Computed values

1. CuAuGa2Se4 (I-42m): r2SCAN 4p-projected electron count per Ga site in the occupied bands 1.7, 4p-projected electron count per Se site in the occupied bands 4.6, band center ε_4p − E_F of occupied Se states -3.99 eV
2. (110) V₂SiO₄ surface (Fd3̄m), half a layer of V termination above O: r²SCAN+U out-of-plane displacement of outer vanadium atoms (positive away from the slab centre) -0.12 Å
3. KTb2CuS4 (Cmcm), (001) surface, ending in S over Tb and, on the other side, ending in KCuS over S: r2SCAN γ_avg 0.55 J/m^2, energy of filled surface states above the top of the valence band 0.16 eV, average of the principal surface stresses (mean of both faces, tension positive) 0.0 N/m
4. intermetallic Sc₃AgGa₂ (P3̄m1): r2SCAN Sc 3d projected DOS at the Fermi level (states/eV per Sc atom) 0.93, Ag 4d projected DOS at the Fermi level (states/eV per Ag atom) 0.10, Ga 4s projected DOS at the Fermi level (states/eV per Ga atom) 0.024, Ga 4p projected DOS at the Fermi level (states/eV per Ga atom) 0.24